crystal & symmetry & theory & mean Bader charge on vanadium atoms [e] & mean Bader charge on iron atoms [e] & mean Bader charge on platinum atoms [e] \\
\hline
Pt8Fe2V & C2/m, no. 12 & r2SCAN & 1.42 & 0.94 & -0.41 \\